Calculated properties

r2SCAN run on NiPt4Ag (P4/mmm) finished: C11 = 378 GPa, C12 = 127 GPa, C13 = 174 GPa, C33 = 272 GPa, C44 = 78.4 GPa, C66 = 55.0 GPa
r2SCAN run on orthorhombic Al7BiO48Ta16 (No. 69), no spin finished: crystal density = 8.51 g/cm3, E_coh = 7.01 eV atom⁻¹
r²SCAN with HSE06's shift run on non-crystalline Ge27Sb33Te40 (at.%) (remark: a learned potential made the glass) finished: n(1550 nm) = 5.259
r²SCAN+rVV10 run on monoclinic LaPuRb2Se4 (No. 10) finished: average Bader volume of Rb = 28.9 Å^3, average Bader volume of La = 22.3 Å^3, average Bader volume of Pu = 22.3 Å^3, average Bader volume of Se = 39.8 Å^3
HSE06 run on cubic In3O8P2 (No. 220) finished: optical dielectric constant = 3.58, refraction index = 1.89, Δn = 0.000, reflectance in the transparent region below the gap = 0.095, electronic contribution to the polarizability = 19.2 Å³ per formula unit
HSE06 run on trigonal GdHg8P15 (No. 156) finished: theoretical band gap E_g = 0.00 eV
r2SCAN run on orthorhombic CuF4Na (No. 36) finished: energy above the ground-state hull = 0.0 meV atom⁻¹, E_coh = 3.57 eV atom⁻¹, crystal density = 3.66 g/cm3
r²SCAN+rVV10 run on monoclinic MoN3Ti2Zr6 (No. 12), -2% uniaxial strain along [010] finished: DOS within ~0.4 eV of E_F = 0.676 states/eV per atom, strain energy = 3.067 meV atom⁻¹, uniaxial stress (+ tensile, − compressive) = -2.823 GPa
r2SCAN run on LiYCu2P2 (P-3m1) finished: magnetic moment = 0.00 μ_B/atom
HSE06 with spin–orbit coupling run on triclinic Ge7Si25 (No. 1) finished: intrinsic S(600 K) along the σ_max axis = -135 μV/K, intrinsic S(900 K) along the σ_max axis = -46 μV/K, intrinsic Seebeck coefficient along the second most conductive axis at 600 K = -120 μV/K, intrinsic Seebeck coefficient along the second most conductive axis at 900 K = -40 μV/K, intrinsic thermopower along the third most conductive direction at 600 K = -68 μV/K, intrinsic thermopower along the third most conductive direction at 900 K = -26 μV/K
HSE06 run on tetragonal ordered AlAs0.5Sb0.5 (No. 115), +2.4% biaxial strain in the (001) plane finished: mean atomic volume = 26.6 Å³/atom
r2SCAN run on monoclinic As5Ga6Sb (No. 8) finished: unit-cell parameter a = 7.042 Å, b = 12.20 Å, cell length c = 7.106 Å, crystal density = 5.269 g/cm3, avg. NN distance r_NN = 2.472 Å, conventional unit-cell parameter β = 109.2 degrees
r²SCAN+rVV10 run on monoclinic C16H18FN (No. 5) finished: effective mass of electrons = 13.00 m_e
r2SCAN run on tetragonal AgBaO2 (No. 123) finished: interband contribution to ε_2 at 3 eV = 1.7, interband contribution to ε_2 at 5 eV = 1.9
r2SCAN run on monoclinic Ir2P10Pt3 (No. 14) finished: mean sound velocity (Debye average) = 4.26 km/s, maximum sound velocity over all directions = 7.09 km/s, lowest elastic wave velocity along any direction = 3.41 km/s, longitudinal acoustic impedance of the polycrystalline aggregate = 59.1 MRayl, κ_min (Cahill, 300 K) = 1.08 W/mK
r²SCAN+rVV10 run on triclinic C10H16BrN2S4Sb (No. 2) finished: energy separation between the two highest valence bands = 0.00 eV
r²SCAN with spin–orbit coupling run on orthorhombic BiO3Sc (No. 62), CB electrons finished: absolute Seebeck coefficient S(T = 600 K) at doping level N = 1e+18 cm⁻³ = -752 μV/K, absolute Seebeck coefficient S(T = 600 K) at doping level N = 1e+19 cm⁻³ = -553 μV/K, absolute Seebeck coefficient S(T = 600 K) at doping level N = 1e+20 cm⁻³ = -356 μV/K, absolute Seebeck coefficient S(T = 600 K) at doping level N = 1e+21 cm⁻³ = -166 μV/K
HSE06 run on alpha-Al2O3, F_{O}–Ge_{Al} complex finished: metastable transition level ε(−/2−) measured from the VBM = 7.20 eV, metastable transition level ε(−/2−) measured down from the CBM = 0.91 eV
DD-RSH-CAM run on LaAlWO6 (P312) finished: theoretical band gap E_g = 5.74 eV
r2SCAN run on orthorhombic AlHfRh (No. 62) finished: DOS within ~0.4 eV of E_F = 0.461 states/eV per atom
HSE06 run on Y6TeO12 (R-3), C on O's site, site 18f at 0.04 0.18 0.89 finished: transition level ε(4+/3+) measured from the VBM = 1.84 eV, transition level ε(4+/3+) measured down from the CBM = 2.91 eV, transition level ε(+/0) measured from the VBM = 3.01 eV, transition level ε(+/0) measured down from the CBM = 1.74 eV
r²SCAN+rVV10 run on MoN2H2 (P63/mmc) finished: G-modulus = 72 GPa, E-modulus = 172 GPa
HSE06+D3 run on ZnS2C2O6F6 (R-3), sheet, 2 layers finished: cleavage energy = 0.09 J m⁻²
r2SCAN run on monoclinic CuInO (No. 11) finished: theoretical band gap E_g = 0.00 eV
r2SCAN run on tetragonal BaO4Tc (No. 88) finished: energy above the ground-state hull = 0.0 meV atom⁻¹, E_coh = 5.53 eV atom⁻¹, crystal density = 4.93 g/cm3
HSE06 run on Ni2PdO4 (Cmmm) finished: largest unsigned sphere-projected magnetic moment among nickel sites = 1.70 μ_B
r²SCAN+rVV10 run on monoclinic Cl2F4ReTl2 (No. 12) finished: Néel temperature T_N = 5.5 K, magnetic transition temperature from mean-field theory (MFT) = 9.1 K, θ_CW = -14 K, width of the magnon spectrum = 2.1 meV, largest spin-wave velocity = 1.5 km/s, slowest magnon speed = 0.34 km/s
r2SCAN run on hexagonal LaPd3Zn2 (No. 191) finished: reflectance at 450 nm = 58 %, reflectance at 550 nm = 55 %, reflectance at 633 nm = 58 %, reflectance at 650 nm = 59 %
r²SCAN with HSE06 band edges run on ordered Hf0.5Zr0.5O2 (No. 4), point defect B_{Zr} finished: ZPL energy for electron capture by the 0 charge state = 4.40 eV, Franck–Condon shift for electron capture at charge 0 = 1.33 eV, ⟨ħω⟩ (e⁻ capture, initial q = 0) = 59 meV, HR factor S, lower limit (e⁻ capture, charge state 0) = 22.7
r2SCAN run on hexagonal AgHf2Zn6 (No. 191) finished: mean atomic volume = 16.2 Å³/atom
HSE06 with spin–orbit coupling run on trigonal C2PtRb2 (No. 164), CB electrons finished: absolute Seebeck coefficient S(T = 900 K) at doping level N = 1e+18 cm⁻³ = -641 μV/K, absolute Seebeck coefficient S(T = 900 K) at doping level N = 1e+19 cm⁻³ = -444 μV/K, absolute Seebeck coefficient S(T = 900 K) at doping level N = 1e+20 cm⁻³ = -252 μV/K, absolute Seebeck coefficient S(T = 900 K) at doping level N = 1e+21 cm⁻³ = -88 μV/K
HSE06 with spin–orbit coupling run on Be2SnSiP4 (I-4), holes finished: absolute Seebeck coefficient S(T = 600 K) at doping level N = 1e+18 cm⁻³ = 573 μV/K, absolute Seebeck coefficient S(T = 600 K) at doping level N = 1e+19 cm⁻³ = 377 μV/K, absolute Seebeck coefficient S(T = 600 K) at doping level N = 1e+20 cm⁻³ = 200 μV/K, absolute Seebeck coefficient S(T = 600 K) at doping level N = 1e+21 cm⁻³ = 82 μV/K